Computed values

We ran r2SCAN+rVV10 on C14H14N4O6 (space group P-1) and found that its avg. Bader charge (C) is 0.62 e, its avg. Bader charge (H) is 0.31 e, its avg. Bader charge (O) is -1.27 e and its avg. Bader charge (N) is -1.37 e.
We ran B3LYP on Ba9SrTi10O30 (space group P4) and found that its electronic part of the relative permittivity (εel) is 4.72.
When AgGeSeF (space group P4/nmm) is calculated with LC-ωPBE, the theoretical bandgap is 5.67 eV.
We ran HSE06 hybrid DFT on SnSr2AsP (space group P21/m) and found that its theoretical minimum direct band gap is 1.08 eV, its theoretical Eg (with SOC) is 0.77 eV and its theoretical SOC-corrected minimum direct gap is 1.07 eV.
When delafossite copper aluminum oxide (space group R-3m) is calculated with DFT (PBEsol), the min. optical phonon freq. at Γ (imag. as negative) is 154.2 cm-1.
When CoCuLaBaO5 (space group P4mm) is calculated with r2SCAN+U, the electron effective mass in the ab plane is 0.66 mₑ.
When the Zn_Al defect (next to 6 Al, 2 Fe and 4 La) in Al4FeLa (space group Pmma) (1 of 16 replaced) is calculated with HSE06 hybrid DFT, the energy of substitution is 0.70 eV.
We ran AM05 on SnPdNiHf (space group F-43m) (remark: doubtful: it includes the strain energy of another functional's geometry) and found that its excess enthalpy over a mechanical mixture of Fm-3m HfPd2Sn and Fm-3m HfNi2Sn is 39.04 meV per atom.